Calculated properties

crystal; space group; system; functional; remark; result
Mo2S2Te4W; P3m1; uniaxial [11-20] strain of +2%, laterally clamped; PBEsol+DMFT; -; "long-time d-shell moment in the paramagnet (maximum over sites) 0.064 μ_B; maximum short-time (τ = 0) d-shell moment 1.770 μ_B; quasiparticle mass renormalization 1.051"
Ba4BiAsO; I4mm; -; hybrid DFT (HSE06); -; calculated band gap 1.1 eV
U2Ni3Si6; Cmmm; -; r²SCAN, for the best-conducting or the mean polarisation; above a zero of ε1 at 0.23 eV that is too damped to count; energy of the first plasmon for the polarisation of highest conductivity or averaged over polarisations 17.64 eV
Ba4GaIr2O10; Cmc21; -; DFT (r2SCAN); -; "elastic tensor component C44 55.2 GPa; elastic tensor component C55 33.0 GPa; elastic tensor component C66 39.4 GPa"
Ba2Bi4In2Mg; C2/m; -; r²SCAN+rVV10; -; DOS at the Fermi level (SOC included) 0.27 per eV per atom
Al3Ga2N3P2; R3m; at a pressure of 5 GPa; hybrid DFT (HSE06); -; DOS near EF (about ±0.2 eV) 0.036 states/eV per atom
Al3As5B2; I-4m2; -; PET-OMat-S (machine-learned potential); -; volume per atom 19 Å3/atom
Mg10Cd4SnTe16; Imm2; -; r²SCAN+rVV10; -; "density 4.49 g cm⁻³; atomisation energy per atom 2.95 eV/atom"
S5SeSnZr2; P3m1; at a pressure of 3 GPa; HSE06+D3(BJ); -; lowest optical-branch frequency at the BZ center (negative for an imaginary mode) 38.85 cm^-1
Li2SnP6O18; P1; -; DFT (r2SCAN); -; calculated band gap 4.7 eV
W6Mo; R-3; (32-51) surface; DFT (r2SCAN); -; vacuum work function 4.4 eV
FeNa3O3; P21/c; -; r²SCAN+U shifted to the HSE06 gap; -; "E_onset (direct absorption, α = 1/μm) 3.90 eV; calculated offset of the absorption onset above the band gap 0.12 eV; E_onset (direct absorption, α = 10/μm) 4.44 eV; direct-transition absorption coefficient α(589 nm) 0.00 per μm; limiting efficiency of a 0.5-micrometre-thick solar cell based on the direct absorption spectrum 0.1 %"
AuBa2Ga; R3m; -; r²SCAN+rVV10; -; "5p-projected electron count per Ba site in the occupied bands 6.0; occupied Ba 5p band centre relative to EF -14.31 eV; 5d-projected electron count per Au site in the occupied bands 9.7; occupied Au 5d band centre relative to EF -4.89 eV; 4s-projected electron count per Ga site in the occupied bands 1.6; occupied Ga 4s band centre relative to EF -6.01 eV"
Cd2GaLiS4; I-42m; -; DFT (r2SCAN); -; ΔEf -1.0 eV/atom
CaS5Sn2; Pmmn; -; hybrid DFT (HSE06); -; "calculated smallest direct gap 2.20 eV; bandgap calculated with spin–orbit coupling (SOC) 2.19 eV; calculated smallest direct gap including spin–orbit coupling (SOC) 2.19 eV"
Sn0.952Nb0.048Se2; P-3m1; random alloy; hybrid DFT (HSE06); -; calculated band gap 0.6 eV